DFT results

* Ba1 Co2 Ge2 (I4/mmm): PBEsol shear modulus μ 43 GPa, tensile modulus 108 GPa
* Ba2 Ga1 Te5 Y1 (Cmc2₁): r2SCAN shear modulus μ 15 GPa, tensile modulus 40 GPa
* LiCu(SO4)F (C2/c): r2SCAN shear modulus μ 31.0 GPa, tensile modulus 79.8 GPa, Poisson's ratio ν 0.29, crystal density 3.52 g/cm^3, inverse volume compressibility 53.0 GPa, universal elastic anisotropy (A_U) 2.4
* Hf3 Ru4 Sn1 (Pmmm): r2SCAN shear modulus μ 113 GPa, tensile modulus 287 GPa, Poisson's ratio ν 0.27, crystal density 13.1 g/cm^3, inverse volume compressibility 211 GPa, universal elastic anisotropy (A_U) 0.12